Simulation summary

[HSEsol] GaAg16Ca7Te16 (space group #164): net moment = 0.50 μB/formula unit
[DFT (r2SCAN)] FeHfAs (space group #129): net moment = 0.00 μB/formula unit
[r²SCAN+U] MoV7Sr16O32 (space group #2): net moment = 0.00 μB/formula unit
[r²SCAN+rVV10] Cr2Mn3N5 (space group #36): net moment = 0.00 μB/formula unit
[DFT (r2SCAN)] OsCdCa2O6 (space group #146): net moment = 2.0 μB/formula unit
[PBE0] thortveitite-type Cd2As2O7 (space group C2/m): net moment = 0.00 μB/formula unit
[DFT (r2SCAN)] TbRu2P2 (space group I4/mmm) (remark: 4f moments left out): net moment = 0.00 μB/formula unit
[vdW-DF3-opt2] AlInTe3 (space group #12): net moment = 0.00 μB/formula unit